Simulation summary

Within DFT (r2SCAN), MnP$_{4}$Sc$_{2}$Ti$_{3}$Zr$_{2}$ (Cmm2) is found to have a mean Mn–neighbor distance (5 nearest neighbors) of 2.616 angstrom.